{"formula": "lanthanum boride (LaB₂)", "sg": "P6/mmm, no. 191", "xc": "r²SCAN", "conventional cell volume [Å³]": 41.49, "number of atoms in the cell": 3}
{"formula": "intermetallic TiCuIn", "sg": "P6₃/mmc, no. 194", "xc": "r²SCAN", "conventional cell volume (6 atoms) [Å³]": 100.1}
{"formula": "intermetallic PdAuIn₂", "sg": "Fm-3m, no. 225", "xc": "r²SCAN+rVV10", "volume of the conventional unit cell [Å³]": 293.4, "number of formula units Z": 4, "volume per atom [Å³]": 18.34}
{"formula": "Cu₂Ga₂Se₃Te", "sg": "C2, no. 5", "xc": "GGA-PBEsol", "unit cell volume [Å³]": 363.6, "number of atoms in the cell": 16}
{"formula": "potassium chromium selenide (KCrSe₂)", "sg": "R3m, no. 160", "xc": "PET-OMat-S (machine-learned potential)", "volume of the conventional unit cell (hexagonal axes, Z = 3) [Å³]": 288.6}
{"formula": "intermetallic CaAg₄Zn₂", "sg": "I4/mmm, no. 139", "xc": "r²SCAN+SOC", "conventional cell volume (14 atoms) [Å³]": 256.4}
{"formula": "AsIn₄NP₂", "sg": "P3m1, no. 156", "xc": "GFN1-xTB (tight binding)", "cell volume [Å³]": 195.9, "number of formula units Z": 1}
{"formula": "RbSbF6", "sg": "P1", "xc": "GGA-PBE", "unit cell volume [Å³]": 572.3, "number of formula units Z": 2}